According to r2SCAN with HSE06 band edges, Li replacing Zn in β-NaFeO2-type zinc germanium nitride (Δμ from equilibrium with the host's decomposition products) (remark: further charges may be stable) has a charge-state 0 formation energy (E<sub>F</sub> at the VB maximum) of 2.23 eV and a charge-state -1 formation energy (E<sub>F</sub> at the VB maximum) of 2.66 eV.

According to r2SCAN with HSE06 band edges, Sn replacing Bi in Ag<sub>3</sub>BiO<sub>3</sub> (I4<sub>1</sub>) (Wyckoff site 8b, x = 0.1, y = 0.78, z = 0.63, at equilibrium with the host's decomposition phases) has a charge-state 0 formation energy (E<sub>F</sub> at the VB maximum) of 2.30 eV and a charge-state -1 formation energy (E<sub>F</sub> at the VB maximum) of 3.72 eV.

At the r2SCAN with HSE06 band edges level, Al on Ge's site in Ag2GeS3 (Cmc21) (in the growth that favours it most) shows a charge-state +1 formation energy (E<sub>F</sub> at the VB maximum) of 1.00 eV, a charge-state 0 formation energy (E<sub>F</sub> at the VB maximum) of 1.05 eV and a charge-state -1 formation energy (E<sub>F</sub> at the VB maximum) of 1.17 eV.

According to r2SCAN with HSE06 band edges, interstitial F in BaInGaF6 (P3m1) (in the growth that favours it most) has a charge-state +1 formation energy (E<sub>F</sub> at the VB maximum) of -0.40 eV, a charge-state 0 formation energy (E<sub>F</sub> at the VB maximum) of 2.19 eV and a charge-state -1 formation energy (E<sub>F</sub> at the VB maximum) of 3.66 eV.

According to r2SCAN with HSE06 band edges, antisite N on the In sublattice in cubic indium nitride (Δμ from equilibrium with the host's decomposition products) has a charge-state +2 formation energy (E<sub>F</sub> at the VB maximum) of 4.90 eV, a charge-state +1 formation energy (E<sub>F</sub> at the VB maximum) of 5.35 eV and a charge-state 0 formation energy (E<sub>F</sub> at the VB maximum) of 5.81 eV.

At the r2SCAN with HSE06 band edges level, Si vacancy in Zn2Si2AsP3 (C2) (in the growth that favours it most) (remark: further charges may be stable) shows a charge-state +2 formation energy (E<sub>F</sub> at the VB maximum) of 1.43 eV, a charge-state +1 formation energy (E<sub>F</sub> at the VB maximum) of 1.76 eV, a charge-state 0 formation energy (E<sub>F</sub> at the VB maximum) of 2.41 eV, a charge-state -1 formation energy (E<sub>F</sub> at the VB maximum) of 4.18 eV, a charge-state -2 formation energy (E<sub>F</sub> at the VB maximum) of 5.67 eV and a charge-state -3 formation energy (E<sub>F</sub> at the VB maximum) of 7.25 eV.

According to r2SCAN+rVV10 with HSE06 band edges, H in an interstitial position in SrZn<sub>2</sub>Sb<sub>2</sub> (P-3m1) (in the growth environment that most promotes this defect) has a charge-state +1 formation energy (E<sub>F</sub> at the VB maximum) of 1.48 eV, a charge-state 0 formation energy (E<sub>F</sub> at the VB maximum) of 1.42 eV and a charge-state -1 formation energy (E<sub>F</sub> at the VB maximum) of 1.43 eV.

At the r2SCAN with HSE06 band edges level, Ce on Si's site in diamond cubic Si (Fd-3m) (in the growth that favours it most) shows a charge-state +2 formation energy (E<sub>F</sub> at the VB maximum) of 3.91 eV, a charge-state +1 formation energy (E<sub>F</sub> at the VB maximum) of 3.57 eV, a charge-state 0 formation energy (E<sub>F</sub> at the VB maximum) of 4.35 eV, a charge-state -1 formation energy (E<sub>F</sub> at the VB maximum) of 5.26 eV and a charge-state -2 formation energy (E<sub>F</sub> at the VB maximum) of 6.72 eV.

According to r2SCAN with HSE06 band edges, C on O's site in Na3AgO2 (Ibam) (in the growth that favours it most) has a charge-state +3 formation energy (E<sub>F</sub> at the VB maximum) of 8.80 eV, a charge-state +2 formation energy (E<sub>F</sub> at the VB maximum) of 8.70 eV, a charge-state +1 formation energy (E<sub>F</sub> at the VB maximum) of 8.04 eV, a charge-state 0 formation energy (E<sub>F</sub> at the VB maximum) of 9.06 eV, a charge-state -1 formation energy (E<sub>F</sub> at the VB maximum) of 11.04 eV and a charge-state -2 formation energy (E<sub>F</sub> at the VB maximum) of 14.04 eV.

According to r2SCAN with HSE06 band edges, Sn on Ga's site in MgGa2SiN4 (I-42m) (in the growth that favours it most) (remark: further charges may be stable) has a charge-state +1 formation energy (E<sub>F</sub> at the VB maximum) of -0.63 eV and a charge-state -1 formation energy (E<sub>F</sub> at the VB maximum) of 7.79 eV.

At the r2SCAN with HSE06 band edges level, C replacing O in BTO (BaTiO<sub>3</sub>) (C222<sub>1</sub>) (Wyckoff position 8c at (0.0, 0.16, 0.92), growth conditions giving the defect its lowest formation energy) shows a charge-state -1 formation energy (E<sub>F</sub> at the VB maximum) of 6.46 eV and a charge-state -2 formation energy (E<sub>F</sub> at the VB maximum) of 8.88 eV.

According to r2SCAN+rVV10 with HSE06 band edges, antisite Te on the S sublattice in AgInTeS (Cc) (in the growth environment that most promotes this defect) has a charge-state +1 formation energy (E<sub>F</sub> at the VB maximum) of 0.26 eV and a charge-state 0 formation energy (E<sub>F</sub> at the VB maximum) of 0.00 eV.

At the r2SCAN with HSE06 band edges level, Co replacing Sc in ScAl<sub>3</sub>C<sub>3</sub> (P6<sub>3</sub>/mmc) (in the growth environment that most promotes this defect) (remark: further charges may be stable) shows a charge-state -1 formation energy (E<sub>F</sub> at the VB maximum) of 3.33 eV and a charge-state -2 formation energy (E<sub>F</sub> at the VB maximum) of 3.66 eV.

According to r2SCAN+rVV10 with HSE06 band edges, interstitial Te in Ta6O13(TeO3)2 (P63/m) (in the growth that favours it most) (remark: further charges may be stable) has a charge-state +4 formation energy (E<sub>F</sub> at the VB maximum) of -6.88 eV, a charge-state +3 formation energy (E<sub>F</sub> at the VB maximum) of -4.61 eV, a charge-state +2 formation energy (E<sub>F</sub> at the VB maximum) of -2.63 eV, a charge-state +1 formation energy (E<sub>F</sub> at the VB maximum) of 0.28 eV, a charge-state 0 formation energy (E<sub>F</sub> at the VB maximum) of 2.81 eV and a charge-state -1 formation energy (E<sub>F</sub> at the VB maximum) of 5.52 eV.

At the r2SCAN+rVV10 with HSE06 band edges level, a vacancy on the Bi sublattice in Bi<sub>4</sub>SiTe<sub>7</sub> (P-3m1) (defect at 2d (1/3, 2/3, 0.15), optimal synthesis conditions for its formation) (remark: further charges may be stable; By its imaginary polar vibration the perfect crystal would distort at 0 K, and these numbers are for the undistorted form) shows a charge-state -3 formation energy (E<sub>F</sub> at the VB maximum) of 1.70 eV.

According to r2SCAN with HSE06 band edges, interstitial Mo in Si2(CN2)N2 (Aea2) (in equilibrium with the phases into which the crystal would decompose) has a charge-state -3 formation energy (E<sub>F</sub> at the VB maximum) of 18.43 eV and a charge-state -4 formation energy (E<sub>F</sub> at the VB maximum) of 23.95 eV.

According to r2SCAN with HSE06 band edges, P replacing N in spinel silicon nitride (in the growth environment that most promotes this defect) (remark: further charges may be stable) has a charge-state -2 formation energy (E<sub>F</sub> at the VB maximum) of 14.28 eV.

At the r2SCAN with HSE06 band edges level, Cu in an interstitial position in hexagonal lithium phosphide (P6<sub>3</sub>/mmc) (in the growth environment that most promotes this defect) shows a charge-state +2 formation energy (E<sub>F</sub> at the VB maximum) of 0.72 eV.

According to r2SCAN with HSE06 band edges, interstitial Cs in CsTaB<sub>2</sub>O<sub>6</sub> (Pmn2<sub>1</sub>) (in the growth environment that most promotes this defect) (remark: further charges may be stable) has a charge-state +1 formation energy (E<sub>F</sub> at the VB maximum) of -2.15 eV and a charge-state 0 formation energy (E<sub>F</sub> at the VB maximum) of 2.33 eV.

At the r2SCAN with HSE06 band edges level, Cr replacing As in AuAsO<sub>4</sub> (C2/c) (Δμ from equilibrium with the host's decomposition products) shows a charge-state -1 formation energy (E<sub>F</sub> at the VB maximum) of 3.75 eV.

According to r2SCAN+rVV10 with HSE06 band edges, a vacancy on the As sublattice in In<sub>4</sub>As<sub>3</sub>P (P-43m) (in the growth environment that most promotes this defect) (remark: further charges may be stable) has a charge-state +3 formation energy (E<sub>F</sub> at the VB maximum) of 1.67 eV, a charge-state +2 formation energy (E<sub>F</sub> at the VB maximum) of 1.82 eV, a charge-state +1 formation energy (E<sub>F</sub> at the VB maximum) of 1.53 eV, a charge-state -1 formation energy (E<sub>F</sub> at the VB maximum) of 2.66 eV and a charge-state -2 formation energy (E<sub>F</sub> at the VB maximum) of 4.23 eV.

According to r2SCAN+rVV10 with HSE06 band edges, Ga on Te's site in GaTeCl (Pnnm) (in the growth that favours it most) (remark: further charges may be stable; From another starting structure this defect rearranged the whole cell, so a lower form exists, its energies are upper limits, and its levels may be wrong) has a charge-state +3 formation energy (E<sub>F</sub> at the VB maximum) of -0.58 eV, a charge-state +2 formation energy (E<sub>F</sub> at the VB maximum) of -0.03 eV, a charge-state +1 formation energy (E<sub>F</sub> at the VB maximum) of 0.80 eV, a charge-state 0 formation energy (E<sub>F</sub> at the VB maximum) of 2.35 eV, a charge-state -1 formation energy (E<sub>F</sub> at the VB maximum) of 3.17 eV and a charge-state -2 formation energy (E<sub>F</sub> at the VB maximum) of 6.26 eV.

At the r2SCAN with HSE06 band edges level, O on F's site in cubic BaF2 (Fm-3m) (in the growth that favours it most) shows a charge-state +2 formation energy (E<sub>F</sub> at the VB maximum) of -1.39 eV, a charge-state +1 formation energy (E<sub>F</sub> at the VB maximum) of -0.64 eV, a charge-state 0 formation energy (E<sub>F</sub> at the VB maximum) of 1.27 eV and a charge-state -1 formation energy (E<sub>F</sub> at the VB maximum) of 5.73 eV.

At the r2SCAN with HSE06 band edges level, C replacing O in carlfriesite (CaTe<sub>3</sub>O<sub>8</sub>) (Wyckoff position 8f (0.1, 0.24, 0.12), at the chemical potential limit most favorable to the defect) shows a charge-state +2 formation energy (E<sub>F</sub> at the VB maximum) of 2.88 eV, a charge-state +1 formation energy (E<sub>F</sub> at the VB maximum) of 5.17 eV, a charge-state -1 formation energy (E<sub>F</sub> at the VB maximum) of 10.06 eV and a charge-state -2 formation energy (E<sub>F</sub> at the VB maximum) of 12.29 eV.